Computed values

When the (101) surface of Au2Sn [I4/mmm] (17.0 Å film) is calculated with HSE06, the N(E) within ~0.2 eV of EF is 0.289 states/eV per atom.

We ran r2SCAN on B2 MgPd and found that its net magnetic moment μ is 0.0 μB per atom.

When triclinic Lu3CuO6 [P-1, #2] (+3% strain applied along the [100] axis) is calculated with r2SCAN, the calculated E_gap is 0.7 eV.

When Cu2MgSnTe4 [I-42m] (temperature: 900, bands: hse06, carriers: electrons, doping: 19) is calculated with perturbation theory (r²SCAN), the ε∞ (AMSET input) is 11.8.

When tetragonal La3Si6N11 [P4bm, #100] is calculated with r2SCAN, the nearest-neighbour bond length d(Si–N) is 1.69 angstrom and the nearest-neighbour bond length d(La–N) is 2.53 angstrom.

When the neutral Sr vacancy (VSr) in hexagonal SrPd3Au2 [P6/mmm, #191] (36-atom host supercell) is calculated with PBEsol+DMFT, the highest long-lived on-site d-electron moment in the paramagnetic (PM) phase is 0.048 μB and the instantaneous d-shell moment (maximum over sites) is 0.594 μB.

We ran r2SCAN on BaCo4Sb12 [Im-3] and found that its magnetisation μ0M is 0.060 T and its electron spin polarisation at εF is 100 %.

We ran r2SCAN on tetragonal Y2Pd4GaSn3 [P-4m2, #115] and found that its real part of the relative permittivity at 633 nm is -6.2 and its imaginary part of the dielectric function at 633 nm is 11.

When O vacancy in Ba2MgSi2O7 [P-421m] (site 4e at 0.36 0.86 0.75) is calculated with r²SCAN with HSE06 band edges (remark: further charges may be stable), the unpaired-spin count for q = +2 is 0.00, the unpaired-spin count for q = +1 is 1 and the unpaired-spin count for q = 0 is 0.00.

When rhombohedral CaMg2Au2Zn2 [R-3m, #166] is calculated with r2SCAN, the imaginary dielectric function ε2 (interband only) at 3 eV is 7.6 and the imaginary dielectric function ε2 (interband only) at 5 eV is 5.6.

We ran r2SCAN on tetragonal MnFeNi6 [P4/mmm, #123] and found that its Bader volume averaged over Mn sites is 10.1 Å3, its Bader volume averaged over Fe sites is 10.1 Å3 and its Bader volume averaged over Ni sites is 11.3 Å3.

We ran HSE06 on the (100) surface of SrTi2O5 [C2] (ending in O over TiO, from the bulk band edges) and found that its conduction band minimum below the vacuum level is 3.5 eV.

When zinc-blende ZnS is calculated with LDA, the highest zone-center phonon frequency with LO-TO splitting is 348 1/cm and the νLO(Γ) is 348 1/cm. When ZnS (F-43m) is measured, the zone-centre LO phonon is 349 cm⁻¹ (zincblende, 300 K).

We ran r2SCAN on rhombohedral Ti3Fe8In [R3m, #160] and found that its magnetisation μ0M is 1.05 T and its electron spin polarisation at εF is 3 %.

We ran PBEsol on orthorhombic TiW2CN2 [Amm2, #38] and found that its lowest optical phonon frequency at Γ (imaginary shown as negative) is 145.3 1/cm.

We ran r2SCAN on tetragonal LaMgSi2 [I41/amd, #141] and found that its Drude plasma frequency is 3.1 eV, its rms Fermi velocity √⟨v_F²⟩ is 0.63 ×10⁶ m/s, its sum of the spin-up and spin-down DOS at the Fermi energy is 0.20 per eV per atom, its λep is 0.25, its transport e-ph coupling strength (λtr) is 0.25 and its phonon energy at 50% of the integrated transport EPC strength λtr is 21 meV.

When cubic CaUF6 [Fm-3m, #225] is calculated with r²SCAN+U shifted to the HSE06 gap, the direct-transition absorption onset at α = 10 × 10⁴ cm⁻¹ is 6.93 eV, the direct absorption coefficient at 589 nm is 0.00 per μm and the maximum theoretical PV efficiency for a 0.5-micrometer-thick absorber (direct absorption only) is 0.0 %.

We ran r2SCAN on 99Ru Mössbauer spectroscopy of monoclinic YRuGa2 [P21/m, #11] and found that its Ru isomer shift relative to Ru metal is -0.34 mm/s, its ruthenium nuclear quadrupole coupling e²Qq is -0.43 mm/s, its Vzz(Ru) is -5.58 ×10²¹ V/m² and its η of the EFG at Ru is 0.68.

When a-Ge0.05As0.23Se0.72 is calculated with r²SCAN+rVV10 (remark: a learned potential made the glass; this method failed its lab check; its conductivities tend to be low), the Allen-Feldman thermal conductivity at 300 K is 0.147 W/mK and the heat diffusivity at 300 K is 0.111 mm²/s.

We ran r2SCAN on tetragonal Ag3Au4In [I4/mmm, #139] and found that its DOS at EF with SOC is 0.26 per eV per atom.

When orthorhombic Zr7Pt10 [Cmce, #64] is calculated with r2SCAN, the net magnetic moment μ is 0.0 μB per atom.

When trigonal Na3NiOs2O9 [P-3m1, #164] is calculated with r²SCAN+U, the free-carrier plasma frequency is 1.65 eV, the root-mean-square Fermi velocity is 2.80 ×10⁵ m/s, the ρ0λ product is 53.6 ×10⁻¹⁶ Ω m², the minimum plasma energy ħω_p is 0.60 eV, the maximum plasma energy ħω_p is 1.98 eV and the ρλ along the most favorable axis is 37.8 ×10⁻¹⁶ Ω m².

When Ca4SSe3 [Cmmm] is calculated with HSE06, the calculated lowest direct band-gap energy E_dir is 3.080 eV.

When hexagonal La3AgSnSe7 [P63, #173] is calculated with r²SCAN+rVV10, the relative change in cell parameter a (%) for a relative volume change of 1% is 0.33 and the linear strain along c (%) per 1% increase in volume is 0.33.